| crystal | symmetry | system | theory | remark | result |
|---|---|---|---|---|---|
| hexagonal TaS2 (0001)/hexagonal GaN (11-20) stack | - | - | r2SCAN+rVV10 with HSE06 band edges | this method failed a lab check: a barrier's change between two metals on one substrate | n-type barrier height 2.37 eV; p-type barrier height 0.827 eV |
| ordered Sc2In0.5Al0.5 | P-6m2 | - | r2SCAN | - | computed band-gap energy 0.00 eV |
| MoBr2Cl | Pmmn | - | r2SCAN+U+rVV10 | - | E(VB) − E(VB−1) in the spin channel of the valence-band maximum 0.00 eV |
| K2NiF4-type Ca2GeO4 | - | O self-interstitial | r2SCAN with HSE06 band edges | further charges may be stable | free-to-bound emission linewidth at 300 K (hole capture in charge state -2) 0.67 eV |
| BaSr2GaO4F | I4/mcm | evaluated at temperature T = 300 K | r2SCAN | - | lattice thermal conductivity 2.8 W/(m K); lattice thermal conductivity without isotope scattering 2.8 W/(m K); lattice thermal conductivity of a polycrystal with 100 nm grains 2.2 W/(m K); thermal diffusivity due to phonons 1.2 mm²/s; isochoric heat capacity per unit volume 2.34 MJ/(m³ K); heat-capacity-weighted relative anharmonic linewidth (% of phonon frequency) 2.5 |
| KLuBeS3 | Cmcm | - | r2SCAN | - | average volume per atom 22.6 Å^3/atom |
| Mg2HfGa5 | I4/mmm | - | PET-OMAD-S (machine-learned potential) | - | softest optical mode frequency at q = 0 (negative if unstable) 79.70 1/cm |
| HfAuMn | I4mm | - | TM | not the ground state | computed band-gap energy 0.00 eV |
| U3O8(OH)2 | P-1 | - | r2SCAN | - | per-atom electron population of the occupied H(1s) states 0.3; barycentre of the filled part of the H 1s band referenced to the valence band edge E_v -5.26 eV |
| Ba4Cu3ScO9 | Pm-3n | - | HSE06 | - | computed band-gap energy 0.00 eV |
| 1T-Gd2CCl2 | - | - | HISS | doubtful | orientationally averaged effective hole mass (harmonic average) 1.050 mₑ |
| Pm-3m ThTe(100) on Pm-3m BaZrO3(100) | - | - | r2SCAN+rVV10 | this method failed a lab check: work of separation | interfacial work of separation 1.76 J m⁻² |
| FrTl(SeO4)2 | R-3 | - | r2SCAN | - | average volume per atom 18.2 Å^3/atom |
| NaPb2BiBr8 | P2/m | - | r2SCAN+rVV10 shifted to the HSE06 gap | - | absorption threshold for vertical transitions at α = 1 μm⁻¹ 3.47 eV; computed absorption onset relative to the band gap 0.30 eV; absorption threshold for vertical transitions at α = 10 μm⁻¹ 3.63 eV; optical absorption coefficient for vertical transitions at a wavelength of 589 nm 0.00 per μm; maximum theoretical PV efficiency for a 0.5-micrometer-thick absorber (direct absorption only) 1.3 % |
| AgInSn | C2/m | - | LDA | doubtful: it includes the strain energy of another functional's geometry | heat of formation 0.04 eV atom⁻¹ |
| CaMg14CoO16 | Pmmm | - | r2SCAN+U | - | density of states effective mass for electrons 20 mₑ; effective conduction band density of states (300 K) 2.2e+21 per cm³; energy separation to the next conduction band of the same spin 0.76 eV; hole eff. mass 25 mₑ; DOS effective mass m*_DOS (holes) 11 mₑ; valence-band effective DOS at 300 K 9.2e+20 per cm³ |
| Sc3AlO6 | Cmc21 | - | r2SCAN | - | density of states effective mass for electrons 8.6 mₑ; effective conduction band density of states (300 K) 6.3e+20 per cm³; energy separation to the next conduction band 0.00 eV; hole eff. mass 2.4 mₑ; DOS effective mass m*_DOS (holes) 6.2 mₑ; valence-band effective DOS at 300 K 3.9e+20 per cm³ |
| film of orthorhombic Pd3S (001) on rhombohedral Ni3C (10-14) | - | - | r2SCAN+rVV10 | - | interfacial work of separation 3.55 J m⁻²; minimum distance across the interface d_min 2.00 Å; interfacial contact potential 0.0808 eV |
| Ag2Cr2TiS6 | P-31m | - | r2SCAN | - | minimum Cr–S interatomic distance 2.43 Å; minimum Ti–S interatomic distance 2.43 Å; minimum Ag–S interatomic distance 2.73 Å |
| InGa3PSb3 | P1 | - | PET-OMAD-S (machine-learned potential) | - | softest optical mode frequency at q = 0 (negative if unstable) 35.50 1/cm |
| YZrCu2 | P4/mmm | - | r2SCAN | - | average volume per atom 19.0 Å^3/atom |
| Cu3PdCl8 | C2/m | - | r2SCAN+U+rVV10 | - | hull distance 15 meV/atom; calculated density 3.67 g/cm^3 |
| MgIn2Ge2 (111) surface | P4/mbm | - | r2SCAN+rVV10 | - | γ_surf 0.51 J m⁻² |
| Cs2TaCl6 | Fm-3m | - | r2SCAN+rVV10 | - | magnitude of the Ta spin magnetic moment with spin-orbit coupling 0.54 Bohr magnetons; total spin magnetization with SOC 0.97 μB per formula unit |
| BiGaAl2S6 | C2/c | - | HSE06 | - | computed monolayer bandgap E_g 3.31 eV |
| Sn2TiSe4Te2 | C2/m | at p = 6 GPa | rVV10 | - | lattice constant a 12.96 Å; lattice parameter b 3.716 Å; lattice parameter c 9.386 Å; calculated density 6.384 g/cm^3; average nearest-neighbour interatomic distance 2.686 Å; minimum first-shell distance around Te 2.932 Å |
| FrBiBr6 | R-3 | - | HSE06 | - | heat of formation -0.79 eV atom⁻¹ |
| CaIn2F6 | C2/c | - | HSE06 | - | computed direct gap E_g^dir 4.12 eV; computed E_g (with SOC) 4.02 eV |
| HfAg2Zn3 | P6/mmm | - | r2SCAN | - | 11 component of the elastic stiffness tensor in Voigt notation 205 GPa; 12 component of the elastic stiffness tensor in Voigt notation 86.0 GPa; 13 component of the elastic stiffness tensor in Voigt notation 69.6 GPa; 33 component of the elastic stiffness tensor in Voigt notation 229 GPa; 44 component of the elastic stiffness tensor in Voigt notation 49.7 GPa |
| Hf3VNi4 | P4/mmm | - | HSEsol | - | total magnetic moment per atom 0.44 Bohr magnetons per atom |
| fergusonite YNbO4 | - | H at an interstitial site, under the most favorable growth conditions for the defect | r2SCAN with HSE06 band edges | further charges may be stable | defect formation energy E^f for a mid-gap Fermi level 0.75 eV |
| KAu3Sn3 | Pmmn | - | r2SCAN | metallic, and in good metals electrons carry most of the heat | K/G 2.89; P-wave velocity V_P 3.03 km/s; transverse sound velocity 1.47 km/s; average elastic wave velocity v_m 1.65 km/s; Θ_D 170 K; amorphous limit of the lattice thermal conductivity 0.40 W/(m K) |